Simulation summary

## scandium oxybromide (ScOBr) (space group Pmmn), temperature: 600 K
r²SCAN+rVV10 results
upper cut-off frequency enclosing 50% of the integrated spectral thermal conductivity κ(ω) for 100 nm grains: 151 1/cm
upper cut-off frequency enclosing 90% of the integrated spectral thermal conductivity κ(ω) for 100 nm grains: 474 1/cm

## tribarium phosphate (Ba3(PO4)2) (space group P21/c)
r2SCAN results
energy separation between the two highest valence bands: 0.00 eV